* monoclinic KTl3Pu2Se6 (No. 12): r2SCAN+rVV10 electron density-of-states effective mass 14 m_0, Nc at room temperature 1.4e+21 cm⁻³, gap to the next-higher conduction band in the same spin channel 0.00 eV, hole effective mass mh* 3.2 m_0, hole density-of-states effective mass 3.3 m_0, hole effective density of states (Nv) at room temperature 1.5e+20 cm⁻³